Calculated properties

## RhPt2Sn2 (P-3m1)
vdW-DF3-opt1 results
cell volume V: 95.15 Å³
number of formula units Z: 1